First-principles data

* VAgLiKTe₄ in I4̄: PET-MAD-S 1.6+D3(BJ) (machine-learned potential) lowest Γ-point phonon frequency excluding acoustic modes (imaginary reported as negative) 36.57 cm-1
* BaNiCo3O8 in R-3m: r²SCAN+U effective density of states for holes at T = 300 K 2.7e+19 per cm³, ΔE to next VB (same spin) 0.71 eV, energy separation between the spin-up and spin-down valence-band maxima 1.08 eV